Simulation summary

| formula | space group | functional | result |
|---|---|---|---|
| CaNi<sub>2</sub>Zn<sub>3</sub> | P6/mmm | DFT-r2SCAN | worst-axis resistivity scaling figure of merit ρ<sub>0</sub> × λ 16.9 ×10⁻¹⁶ Ω m² |
| Y<sub>2</sub>NbRu<sub>2</sub> | Immm | DFT-r2SCAN | worst-axis resistivity scaling figure of merit ρ<sub>0</sub> × λ 22.6 ×10⁻¹⁶ Ω m² |
| PdPtAl | Pnma | DFT-r2SCAN | worst-axis resistivity scaling figure of merit ρ<sub>0</sub> × λ 24.7 ×10⁻¹⁶ Ω m² |
| Sc<sub>3</sub>IrPd<sub>2</sub>Sn<sub>3</sub> | P-62m | DFT-r2SCAN | worst-axis resistivity scaling figure of merit ρ<sub>0</sub> × λ 89.2 ×10⁻¹⁶ Ω m² |
| PaHf<sub>2</sub>Se<sub>6</sub> | C2/m | r2SCAN+rVV10 | worst-axis resistivity scaling figure of merit ρ<sub>0</sub> × λ 131 ×10⁻¹⁶ Ω m²; degree of transport spin polarisation 41 % |
| Sn<sub>4</sub>SbSe<sub>7</sub> | Cm | r2SCAN+rVV10 | worst-axis resistivity scaling figure of merit ρ<sub>0</sub> × λ 184 ×10⁻¹⁶ Ω m² |
| Pt5ZnP | P4/mmm | DFT-r2SCAN | worst-axis resistivity scaling figure of merit ρ<sub>0</sub> × λ 15.2 ×10⁻¹⁶ Ω m² |
| Ca<sub>4</sub>GeSb | C2/c | DFT-r2SCAN | worst-axis resistivity scaling figure of merit ρ<sub>0</sub> × λ 575 ×10⁻¹⁶ Ω m²; degree of transport spin polarisation 3 % |
| Mg<sub>3</sub>Ga<sub>3</sub>Sn | Cmmm | DFT-r2SCAN | worst-axis resistivity scaling figure of merit ρ<sub>0</sub> × λ 20.1 ×10⁻¹⁶ Ω m² |
| CaY<sub>3</sub>Mn<sub>4</sub>Si<sub>4</sub> | P4mm | DFT-r2SCAN | worst-axis resistivity scaling figure of merit ρ<sub>0</sub> × λ 98.2 ×10⁻¹⁶ Ω m² |
| Y<sub>6</sub>C<sub>2</sub>Se<sub>2</sub>S | C2/m | DFT-r2SCAN | worst-axis resistivity scaling figure of merit ρ<sub>0</sub> × λ 47.2 ×10⁻¹⁶ Ω m² |
| TiNb<sub>2</sub> | C2/m | DFT-r2SCAN | worst-axis resistivity scaling figure of merit ρ<sub>0</sub> × λ 13.5 ×10⁻¹⁶ Ω m² |
| MgZr<sub>4</sub>C<sub>3</sub> | R-3m | DFT-r2SCAN | worst-axis resistivity scaling figure of merit ρ<sub>0</sub> × λ 42.6 ×10⁻¹⁶ Ω m² |
| FeCo<sub>2</sub>Al<sub>3</sub> | P4/mmm | DFT-r2SCAN | worst-axis resistivity scaling figure of merit ρ<sub>0</sub> × λ 22.9 ×10⁻¹⁶ Ω m² |
| Pd<sub>2</sub>Zn<sub>6</sub>Al | C2/m | DFT-r2SCAN | worst-axis resistivity scaling figure of merit ρ<sub>0</sub> × λ 12.1 ×10⁻¹⁶ Ω m² |
| Cu<sub>3</sub>Ag<sub>4</sub> | I4/mmm | DFT-r2SCAN | worst-axis resistivity scaling figure of merit ρ<sub>0</sub> × λ 9.18 ×10⁻¹⁶ Ω m² |
| Y<sub>5</sub>GeSi<sub>2</sub> | I4/mcm | DFT-r2SCAN | worst-axis resistivity scaling figure of merit ρ<sub>0</sub> × λ 40.7 ×10⁻¹⁶ Ω m²; degree of transport spin polarisation 14 % |
| HfNbSi<sub>2</sub>As<sub>2</sub> | P4mm | DFT-r2SCAN | worst-axis resistivity scaling figure of merit ρ<sub>0</sub> × λ 64.5 ×10⁻¹⁶ Ω m² |
| Zr<sub>2</sub>Cu<sub>2</sub>GeSiAs<sub>2</sub> | P-4m2 | DFT-r2SCAN | worst-axis resistivity scaling figure of merit ρ<sub>0</sub> × λ 69.7 ×10⁻¹⁶ Ω m² |
| Ni5B2 | C2/c | DFT-r2SCAN | worst-axis resistivity scaling figure of merit ρ<sub>0</sub> × λ 15.6 ×10⁻¹⁶ Ω m² |
| MnNi3Ge2 | P63/mmc | DFT-r2SCAN | worst-axis resistivity scaling figure of merit ρ<sub>0</sub> × λ 20.4 ×10⁻¹⁶ Ω m² |
| Sc<sub>2</sub>MgPt<sub>9</sub> | P4/mmm | DFT-r2SCAN | worst-axis resistivity scaling figure of merit ρ<sub>0</sub> × λ 13.0 ×10⁻¹⁶ Ω m² |
| Ni<sub>2</sub>Pd<sub>3</sub>Pt | C2/m | DFT-r2SCAN | worst-axis resistivity scaling figure of merit ρ<sub>0</sub> × λ 13.1 ×10⁻¹⁶ Ω m²; degree of transport spin polarisation 39 % |
| Pd3Pt4Zn2 | C2/m | DFT-r2SCAN | worst-axis resistivity scaling figure of merit ρ<sub>0</sub> × λ 16.9 ×10⁻¹⁶ Ω m² |
| CaSc<sub>2</sub>Pd<sub>9</sub> | P4/mmm | DFT-r2SCAN | worst-axis resistivity scaling figure of merit ρ<sub>0</sub> × λ 15.0 ×10⁻¹⁶ Ω m² |
| Sr<sub>3</sub>Pd<sub>4</sub>Sn<sub>2</sub> | C2/m | DFT-r2SCAN | worst-axis resistivity scaling figure of merit ρ<sub>0</sub> × λ 81.0 ×10⁻¹⁶ Ω m² |
| Y4Rh4Ge3 | C2/c | DFT-r2SCAN | worst-axis resistivity scaling figure of merit ρ<sub>0</sub> × λ 49.8 ×10⁻¹⁶ Ω m² |
| TiTa<sub>2</sub>AlC<sub>2</sub> | P6<sub>3</sub>/mmc | DFT-r2SCAN | worst-axis resistivity scaling figure of merit ρ<sub>0</sub> × λ 47.3 ×10⁻¹⁶ Ω m² |
| Ca<sub>2</sub>Ir<sub>2</sub>Ga<sub>3</sub>Al | Cm | DFT-r2SCAN | worst-axis resistivity scaling figure of merit ρ<sub>0</sub> × λ 34.6 ×10⁻¹⁶ Ω m² |
| Mg<sub>4</sub>Ag<sub>3</sub>Zn | R-3m | DFT-r2SCAN | worst-axis resistivity scaling figure of merit ρ<sub>0</sub> × λ 11.1 ×10⁻¹⁶ Ω m² |
| Ba<sub>2</sub>Bi<sub>4</sub>Sb | I4/mmm | r2SCAN+rVV10 | worst-axis resistivity scaling figure of merit ρ<sub>0</sub> × λ 23.2 ×10⁻¹⁶ Ω m² |
| Y<sub>6</sub>Pt<sub>2</sub>C | P2<sub>1</sub>/c | DFT-r2SCAN | worst-axis resistivity scaling figure of merit ρ<sub>0</sub> × λ 38.3 ×10⁻¹⁶ Ω m² |